Computed values

monoclinic LiGaSeS (space group Cc) was studied in r2SCAN meta-GGA, where its effective mass of electrons equals 0.35 m_e.
Sr3Sc2IrO9 (space group P-3m1) was studied in r2SCAN meta-GGA, where its effective mass of electrons equals 1.70 m_e.
In experiments on SiO2 (amorphous), the electron mass is 0.5 m_e (film, tunnelling effective mass, thermally grown thin oxide, Fowler-Nordheim tunnelling). Within HSE06 hybrid DFT, monoclinic SiO2 (space group Cc) (under biaxial strain of +1.5% in the (001) plane, other dimensions fixed) is found to have an effective mass of electrons of 0.58 m_e.
rhombohedral ordered Hg0.75Mg0.25Se (space group R3m) was studied in HSE06 hybrid DFT, where its effective mass of electrons equals 0.04 m_e.
Within MS0, triclinic ordered ReS0.5Se1.5 (space group P-1) is found to have an effective mass of electrons of 0.78 m_e.
Within r2SCAN meta-GGA, Ac2CuGaO6 (space group P4/mmm) is found to have an effective mass of electrons of 1.30 m_e.
monoclinic SrZn2Cl4F2 (space group C2/m) was studied in AM05, where its effective mass of electrons equals 0.45 m_e.
Within r2SCAN+rVV10, rhombohedral CsGeI3 is found to have an effective mass of electrons of 0.25 m_e.